First-principles data

## MoMn (#227)
DFT-PBEsol results
volume of the conventional unit cell (Z = 8): 211.8 Å³